DFT results

[r²SCAN+rVV10] amorphous Ti85Hf15 oxide (remark: a learned potential made the glass; this method failed its lab check; its conductivities tend to be low): Allen-Feldman thermal conductivity (100 K) = 0.473 W/(m K), Allen-Feldman thermal conductivity (150 K) = 0.703 W/(m K), Allen-Feldman thermal conductivity (200 K) = 0.874 W/(m K), Allen-Feldman thermal conductivity (250 K) = 0.997 W/(m K), Allen-Feldman thermal conductivity (400 K) = 1.20 W/(m K), Allen-Feldman thermal conductivity (500 K) = 1.26 W/(m K)
[r²SCAN+rVV10] non-crystalline ZrO₂-La₂O₃-TiO₂ (molar ratio 81.6:11.7:6.7) (remark: a learned potential made the glass; this method failed its lab check; its conductivities tend to be low): Allen-Feldman thermal conductivity (600 K) = 1.04 W/(m K)